DFT results

- ZnGaInO<sub>4</sub> in P2/m, hydrogen–vacancy defect pair (H<sub>i</sub>–V<sub>Ga</sub>), ordered alloy: HSE06 (remark: the host may rearrange around v_Ga–H_i(0); the host may rearrange around v_Ga(0); v_Ga can rearrange into a lower defect) binding energy (positive if they attract) (between neutral defects) 3.21 eV
- alpha-Al<sub>2</sub>O<sub>3</sub>, lanthanum–germanium defect pair (LaAl–GeAl): PBE0 binding energy (positive if they attract) (Ge_Al(+1) + La_Al(+2) → Ge_Al–La_Al(+3)) -0.29 eV, binding energy (positive if they attract) (Ge_Al(+1) + La_Al(+1) → Ge_Al–La_Al(+2)) 0.01 eV, binding energy (positive if they attract) (Ge_Al(+1) + La_Al(0) → Ge_Al–La_Al(+1)) 0.32 eV, binding energy (positive if they attract) (Ge_Al(-1) + La_Al(0) → Ge_Al–La_Al(-1)) 0.27 eV
- BN in F-43m, S on N's site next to a vacancy of B: PBE0 (remark: v_B(-3) may not be converged) binding energy (positive if they attract) (S_N(+1) + v_B(-3) → S_N–v_B(-2)) 4.39 eV
- hexagonal La<sub>2</sub>O<sub>3</sub>, oxygen–germanium defect pair (O<sub>i</sub>–Ge<sub>La</sub>): HSE06 binding energy (positive if they attract) (Fermi level at mid-gap) 1.18 eV, binding energy (positive if they attract) (between neutral defects) 1.84 eV
- w-AlN, lithium–carbon defect pair (LiAl–CN): HSE06 (remark: C_N–Li_Al(+5) can rearrange into a lower defect; C_N–Li_Al(+5) may not be converged; C_N–Li_Al can rearrange into a lower defect; C_N(+4) may not be converged) binding energy (positive if they attract) (C_N(+4) + Li_Al(+1) → C_N–Li_Al(+5)) 5.82 eV
- fluorite CaF<sub>2</sub>, fluorine–oxygen defect pair (F<sub>i</sub>–O<sub>F</sub>): HSE06 (remark: O_F–F_i(-2) is lower with its parts further apart) binding energy (positive if they attract) (O_F(-1) + F_i(-1) → O_F–F_i(-2)) -0.43 eV
- ZrHfO<sub>4</sub> in Pc, tantalum–strontium defect pair (TaHf–SrHf), ordered alloy: HSE06 (remark: the host may rearrange around Sr_Hf–Ta_Hf(+2); the host may rearrange around Sr_Hf(+2)) binding energy (positive if they attract) (Fermi level at the host's own trapped hole's level) -0.12 eV
- beta-Ga2O3 in C2/m, Ti on Ga's site next to a vacancy of Ga: HSE06 (remark: the host may rearrange around v_Ga(-2); v_Ga can rearrange into a lower defect) binding energy (positive if they attract) (Fermi level at mid-gap) 1.62 eV
- m-ZrO<sub>2</sub>, germanium–carbon defect pair (GeZr–CO): HSE06 binding energy (positive if they attract) (C_O(+2) + Ge_Zr(0) → C_O–Ge_Zr(+2)) 3.02 eV, binding energy (positive if they attract) (C_O(-2) + Ge_Zr(0) → C_O–Ge_Zr(-2)) 1.43 eV
- diamond (C), silicon–arsenic defect pair (SiC–AsC): HSE06 binding energy (positive if they attract) (Fermi level at the valence band's top) -1.95 eV, binding energy (positive if they attract) (Fermi level at mid-gap) -1.95 eV, binding energy (positive if they attract) (Fermi level at the conduction band's bottom) -0.63 eV, binding energy (positive if they attract) (between neutral defects) -1.72 eV
- wurtzite GaN in P6<sub>3</sub>mc, zinc–indium defect pair (ZnGa–InGa): r²SCAN binding energy (positive if they attract) (In_Ga(0) + Zn_Ga(0) → In_Ga–Zn_Ga(0)) 0.01 eV, binding energy (positive if they attract) (In_Ga(0) + Zn_Ga(-1) → In_Ga–Zn_Ga(-1)) -0.01 eV
- monoclinic HfO<sub>2</sub> in P2<sub>1</sub>/c, vacancy–strontium defect pair (VO–SrHf): HSE06 (remark: the host may rearrange around Sr_Hf–v_O(+2); a lower state of Sr_Hf–v_O(+2) may be missing; the host may rearrange around Sr_Hf(+2)) binding energy (positive if they attract) (Fermi level at the host's own trapped hole's level) 0.33 eV